vdW-DF3-opt2 gives BaSbTe2F in P21/m a total magnetic moment per atom of 0.0 μ_B/atom.
r2SCAN+rVV10 gives the potassium lithium niobium selenide K2LiNbSe4 in Fddd a total magnetic moment per atom of 0.0 μ_B/atom.
LDA gives RuO2 in P42/mnm a total magnetic moment per atom of 0.0 μ_B/atom.
r2SCAN+rVV10 predicts that orthorhombic SrCuO2 (-1% [010] uniaxial strain) has a total magnetic moment per atom of 0.2 μ_B/atom.
optB88-vdW predicts that MoPt2-type VPt2 has a total magnetic moment per atom of 0.0 μ_B/atom.
HSE06 gives orthorhombic calcium titanium oxide in Pnma a total magnetic moment per atom of 0.0 μ_B/atom.
r2SCAN+U+rVV10 predicts that the potassium nickel iron chloride KNiFe2Cl8 in C2/m has a total magnetic moment per atom of 0.6 μ_B/atom.
r2SCAN+U gives the potassium cerium cobalt oxide K2Ce2CoO6 in C2/m a total magnetic moment per atom of 0.3 μ_B/atom.